Simulation summary

K2HfF6 (C2/c) / r²SCAN / electron density-of-states effective mass: 5.4 m0 / N_c at 300 K: 3.1e+20 per cm³ / energy difference between the first and second conduction bands: 0.27 eV / hole mass: 13 m0 / m*_DOS,h: 17 m0 / hole effective density of states (Nv) at 300 K: 1.7e+21 per cm³
Mn(NH3)2Br2 (C2/m) / r2SCAN+U+rVV10 / electron density-of-states effective mass: 0.36 m0 / N_c at 300 K: 5.4e+18 per cm³ / spacing of the two lowest conduction bands in the spin channel of the CBM: 0.33 eV / hole mass: 3.9 m0 / m*_DOS,h: 8.6 m0 / hole effective density of states (Nv) at 300 K: 6.3e+20 per cm³
Eu(SeO3)Br (Pnma) / r²SCAN / electron density-of-states effective mass: 21 m0 / N_c at 300 K: 2.4e+21 per cm³ / spacing of the two lowest conduction bands in the spin channel of the CBM: 0.00 eV / hole mass: 17 m0 / m*_DOS,h: 13 m0 / hole effective density of states (Nv) at 300 K: 1.2e+21 per cm³
CsNaPaCl6 (P-31c) / r2SCAN+rVV10 / electron density-of-states effective mass: 26 m0 / N_c at 300 K: 3.4e+21 per cm³ / spacing of the two lowest conduction bands in the spin channel of the CBM: 0.00 eV / spin splitting between the conduction band edges: 0.34 eV / m*_DOS,h: 23 m0 / hole effective density of states (Nv) at 300 K: 2.7e+21 per cm³
YbB4O7 (Pmn21) / r²SCAN / electron density-of-states effective mass: 0.66 m0 / N_c at 300 K: 1.3e+19 per cm³ / energy difference between the first and second conduction bands: 0.59 eV / energy spacing of the two uppermost valence bands: 0.00 eV
K4NiF6 (R-3c) / r2SCAN+U / electron density-of-states effective mass: 24 m0 / N_c at 300 K: 3e+21 per cm³ / spacing of the two lowest conduction bands in the spin channel of the CBM: 0.00 eV / spin splitting between the conduction band edges: 0.22 eV / hole mass: 42 m0 / m*_DOS,h: 31 m0
BaAl2Te4 (P4/nbm) / r2SCAN+rVV10 / electron density-of-states effective mass: 0.32 m0 / N_c at 300 K: 4.6e+18 per cm³ / energy difference between the first and second conduction bands: 1.09 eV / hole mass: 0.81 m0 / m*_DOS,h: 1.8 m0 / hole effective density of states (Nv) at 300 K: 5.9e+19 per cm³
Nb3SeBr7 (P3m1) / r2SCAN+rVV10 / electron density-of-states effective mass: 7.1 m0 / N_c at 300 K: 4.7e+20 per cm³ / energy difference between the first and second conduction bands: 0.64 eV / hole mass: 6.8 m0 / m*_DOS,h: 11 m0 / hole effective density of states (Nv) at 300 K: 8.9e+20 per cm³
Na3Sc2InO6 (C2/m) / r²SCAN / electron density-of-states effective mass: 0.49 m0 / N_c at 300 K: 8.6e+18 per cm³ / energy difference between the first and second conduction bands: 1.28 eV / hole mass: 3.8 m0 / m*_DOS,h: 4.6 m0 / hole effective density of states (Nv) at 300 K: 2.4e+20 per cm³
Ca2ScF7 (P21/c) / r²SCAN / electron density-of-states effective mass: 23 m0 / N_c at 300 K: 2.7e+21 per cm³ / energy difference between the first and second conduction bands: 0.00 eV / hole mass: 45 m0 / m*_DOS,h: 25 m0 / hole effective density of states (Nv) at 300 K: 3.1e+21 per cm³
K6CuSi2O8 (P-1) / r²SCAN / electron density-of-states effective mass: 21 m0 / N_c at 300 K: 2.3e+21 per cm³ / spacing of the two lowest conduction bands in the spin channel of the CBM: 1.31 eV / m*_DOS,h: 22 m0 / hole effective density of states (Nv) at 300 K: 2.6e+21 per cm³ / splitting between the top valence band and the next same-spin band: 0.75 eV
Cs4Cd2PbSn (Amm2) / r²SCAN / electron density-of-states effective mass: 0.54 m0 / N_c at 300 K: 9.9e+18 per cm³ / energy difference between the first and second conduction bands: 0.31 eV / hole mass: 1.4 m0 / m*_DOS,h: 1.4 m0 / hole effective density of states (Nv) at 300 K: 4.3e+19 per cm³
CaMnTi2O6 (P4_2mc) / r2SCAN+U / electron density-of-states effective mass: 1.4 m0 / N_c at 300 K: 4.1e+19 per cm³ / spacing of the two lowest conduction bands in the spin channel of the CBM: 0.05 eV / hole mass: 3.9 m0 / m*_DOS,h: 4.1 m0 / hole effective density of states (Nv) at 300 K: 2.1e+20 per cm³
AcMgGeCl (R-3m) / r2SCAN+rVV10 / electron density-of-states effective mass: 1.9 m0 / N_c at 300 K: 6.7e+19 per cm³ / energy difference between the first and second conduction bands: 0.26 eV / hole mass: 1.9 m0 / m*_DOS,h: 4.3 m0 / hole effective density of states (Nv) at 300 K: 2.2e+20 per cm³
Na6FeF8 (Immm) / r2SCAN+U / electron density-of-states effective mass: 0.36 m0 / N_c at 300 K: 5.5e+18 per cm³ / spacing of the two lowest conduction bands in the spin channel of the CBM: 4.34 eV / spin splitting between the conduction band edges: 0.15 eV / m*_DOS,h: 21 m0 / hole effective density of states (Nv) at 300 K: 2.4e+21 per cm³
Li2YPO (P4/mmm) / r²SCAN / electron density-of-states effective mass: 0.27 m0 / N_c at 300 K: 3.6e+18 per cm³ / energy difference between the first and second conduction bands: 2.71 eV / hole mass: 0.19 m0 / m*_DOS,h: 1.4 m0 / hole effective density of states (Nv) at 300 K: 4.3e+19 per cm³